formula & symmetry & theory & volume of the conventional unit cell (Z = 2) [Å³] & volume per atom [Å³] \\
\hline
AgP2O6 & Pbam & DFT-r2SCAN & 268.6 & 14.92 \\